Computed values

[r²SCAN] calcium orthovanadate (Ca3V2O8) [C2/m, #12]: me* = 2.50 m_0
[r²SCAN+rVV10] PaOCl [R-3m, #166]: me* = 3.20 m_0
[vdW-DF-cx] CaPb2Hf3O9 [Cmmm, #65]: me* = 0.56 m_0
[r²SCAN+rVV10] TlSrTeBr [R3m, #160]: me* = 0.31 m_0
[r²SCAN] tungsten ditelluride (WTe2) [P-6m2, #187], biaxial ε∥ = -1%, (0001) plane: me* = 0.46 m_0
[r²SCAN] SrPb4Se2S3 [Immm, #71] (remark: doubtful): me* = 0.43 m_0
[LDA] Hf2ZrMoO8 [P-42m, #111]: me* = 1.74 m_0
[HSE06] Cs2KLaI6 [Fm-3m] (remark: doubtful): me* = 1.04 m_0